Simulation summary

crystal	space group	system	functional	zero-phonon line energy E_ZPL for capture of a hole by the defect with charge 0 [eV]	reorganisation energy λ for hole capture by a centre of charge 0 [eV]	mean phonon energy ħω for hole capture at q = 0 [meV]	lower bound to the Huang-Rhys S factor for hole capture at a centre in charge state 0	classical nonradiative hole-trapping barrier (defect charge 0 before capture) [eV]	free-to-bound emission peak (radiative hole capture, initial q = 0) [eV]
Zn2TaN3	Cmc21	W on Ta's site	r2SCAN with HSE06 band edges	2.71	0.55	76	7.3	2.10	2.16